Zr2InS in R3m
functional: r2SCAN meta-GGA
colour CIELAB (L*): 79
colour CIELAB (a*): 0.00
colour CIELAB (b*): 2
colour CIELAB (C*): 2

Mg4Pt2Cu in R-3m
functional: r2SCAN meta-GGA
colour CIELAB (L*): 88
colour CIELAB (a*): 0.00
colour CIELAB (b*): 8
colour CIELAB (C*): 8

CaLaZnSi3 in #69
functional: r2SCAN meta-GGA
colour CIELAB (L*): 68
colour CIELAB (a*): 1
colour CIELAB (b*): -6
colour CIELAB (C*): 6

Ca2Ir2Sn3 in #12
functional: r2SCAN meta-GGA
colour CIELAB (L*): 74
colour CIELAB (a*): 0.00
colour CIELAB (b*): 3
colour CIELAB (C*): 3